Computed values

Calculations on β-(In0.125Ga0.875)2O3/β-AlGaO3 (substrate: β-Ga2O3(001)) with a dielectric-dependent hybrid + SOC (remark: this method failed a lab check: barrier for holes) yield a hole barrier from the first layer into the second of 0.116 eV.

Calculations on SrTiO3/Ba0.5Sr0.5TiO3 (substrate: NdScO3(001)) with a dielectric-dependent hybrid + SOC yield a hole barrier from the first layer into the second of -0.0609 eV, a theoretical first layer's gap of 3.33 eV and a theoretical second layer's gap of 3.18 eV.

With a dielectric-dependent hybrid + SOC, we obtain for Y0.5Bi0.5Ga0.25Lu0.75O3/AgTa0.25Nb0.75O3 on Y0.5Bi0.5Ga0.25Lu0.75O3(001) a hole barrier from the first layer into the second of 0.087 eV, a theoretical first layer's gap of 4.069 eV and a theoretical second layer's gap of 2.321 eV.

With a dielectric-dependent hybrid + SOC, we obtain for LaScO3/AgTaO3 on KNbO3(001) a hole barrier from the first layer into the second of -0.647 eV, a theoretical first layer's gap of 6.197 eV and a theoretical second layer's gap of 3.225 eV.

With HSE06 + SOC, we obtain for InAsSb (Sb content 12.5%)/In0.1875Al0.8125As0.5625Sb0.4375 (substrate: In0.75Al0.25As(001)) a hole barrier from the first layer into the second of 0.260 eV and a theoretical first layer's gap of 0.139 eV.

With HSE06 + SOC, we obtain for AlAs0.0625P0.6875Sb0.25/Ge (substrate: Si0.0625Ge0.9375(110)) a hole barrier from the first layer into the second of -1.065 eV, a theoretical first layer's gap of 1.525 eV and a theoretical second layer's gap of 0.698 eV.

With HSE06 + SOC, we obtain for AlGaN (Al content 18.75%)/AlGaN (Al content 31.25%) (substrate: Al0.1875Ga0.8125N(10−10)) (remark: this method failed a lab check: barrier for holes) a hole barrier from the first layer into the second of 0.0783 eV.

Calculations on GaAs/ZnSTe (Te content 75%) (substrate: GaAs0.75Sb0.25(110)) with HSE06 + SOC yield a hole barrier from the first layer into the second of 0.180 eV, a theoretical first layer's gap of 0.927 eV and a theoretical second layer's gap of 1.88 eV.

Calculations on KTaO3/Sr0.5Pb0.5Hf0.5Ge0.5O3 (substrate: SrTiO3(001)) with a dielectric-dependent hybrid + SOC yield a hole barrier from the first layer into the second of -1.002 eV, a theoretical first layer's gap of 3.854 eV and a theoretical second layer's gap of 4.183 eV.

Calculations on Si0.59375Ge0.28125Sn0.125/Ge (substrate: Ge(001)) with HSE06 + SOC yield a hole barrier from the first layer into the second of -0.295 eV, a theoretical first layer's gap of 0.761 eV and a theoretical second layer's gap of 0.716 eV.

With HSE06 + SOC, we obtain for In0.0625Al0.8125Ga0.125N/AlGaN (Al content 6.25%) (substrate: GaN(0001)) (remark: this method failed a lab check: barrier for holes) a hole barrier from the first layer into the second of -0.408 eV.

Calculations on Ge/ZnS0.1875Se0.8125 on GaAs(110) with HSE06 + SOC yield a hole barrier from the first layer into the second of 1.617 eV, a theoretical first layer's gap of 0.711 eV and a theoretical second layer's gap of 2.358 eV.

With a dielectric-dependent hybrid + SOC, we obtain for LaGa0.75Sc0.25O3/K0.5Na0.5TaO3 (substrate: SrTiO3(001)) a hole barrier from the first layer into the second of 0.121 eV, a theoretical first layer's gap of 6.551 eV and a theoretical second layer's gap of 4.009 eV.

Calculations on Ge/AlAsSb (Sb content 6.25%) (substrate: Ge(110)) with HSE06 + SOC yield a hole barrier from the first layer into the second of 1.080 eV, a theoretical first layer's gap of 0.716 eV and a theoretical second layer's gap of 1.763 eV.

With HSE06 + SOC, we obtain for SiGe (Ge content 96.875%)/In0.1875Al0.8125As0.9375Sb0.0625 (substrate: Ge(110)) a hole barrier from the first layer into the second of 0.834 eV, a theoretical first layer's gap of 0.724 eV and a theoretical second layer's gap of 1.52 eV.

Calculations on Ba0.5Pb0.5Hf0.25Ti0.75O3/KTaO3 (substrate: CaZrO3(001)) with a dielectric-dependent hybrid + SOC yield a hole barrier from the first layer into the second of 0.725 eV, a theoretical first layer's gap of 2.768 eV and a theoretical second layer's gap of 3.732 eV.